[HSE06] KHg2F8 (C2/m): calculated E_gap = 0.2 eV
[HSE06] lead zinc tin sulfide Pb₃Zn₂Sn₃S₈ (Cm, No. 8) (remark: doubtful: the gap is so narrow that the bands may be crossed or inverted): calculated E_gap = 0.1 eV